DFT results

r2SCAN run on MgTiPtCu (space group F-43m) finished: spectral position of the reflectivity minimum = 440 nm, reflectance at the dip = 34 %
r2SCAN run on C14 TiZn₂ (space group P6₃/mmc), (10-10) surface, top layer Ti₂Zn, then 2 Zn finished: outward shift δz of outer Ti atoms with respect to mid-slab = -0.22 angstrom, outward shift δz of outer Zn atoms with respect to mid-slab = 0.11 angstrom
r2SCAN run on NdCu3Fe4O12 (space group Im-3) finished: enthalpy of formation = -1.58 eV atom⁻¹
r²SCAN+rVV10 run on C14H12CdN8S2 (space group P-1) (remark: without LO-TO splitting) finished: ω_max(Γ) = 3194 cm⁻¹
r2SCAN run on In₄SbSe₃ (space group I4/mmm), -1% biaxial strain in the (001) plane finished: electronic density of states near the Fermi level (within about 0.2 eV) = 0.361 states/eV per atom, energy difference ΔE with respect to the unstrained lattice = 1.600 meV per atom, average in-plane normal stress (+ tensile, − compressive) = -1.031 GPa
r2SCAN run on CuAuAl (space group Ama2) finished: copper electric field gradient (Vzz) = -2.69 ×10²¹ V/m², asymmetry parameter of the electric field gradient at Cu = 0.02, unsigned quadrupole coupling constant (QCC) of Cu = 14.3 MHz, highest pure quadrupole resonance frequency of copper = 7.17 MHz, aluminum electric field gradient (Vzz) = -0.62 ×10²¹ V/m², asymmetry parameter of the electric field gradient at Al = 0.53
r²SCAN shifted to the HSE06 gap run on BiMg₂O₂(PO₄) (space group Cmcm) finished: E_onset (direct absorption, α = 1/μm) = 5.08 eV, computed offset of the absorption onset above the band gap = 0.01 eV, E_onset (direct absorption, α = 10/μm) = 6.36 eV, direct contribution to the absorption coefficient at 589 nm = 0.00 per μm, ideal solar conversion efficiency of a 0.5 micron thick PV cell without phonon-assisted absorption = 0.0 %
r2SCAN run on K4GeO4 (space group P-1), at 300 K finished: median mean free path (MFP) of heat-conducting phonons = 5.5 nm, v_median of heat-carrying phonons = 2.3 km/s, κ-weighted median phonon relaxation time = 2.4 ps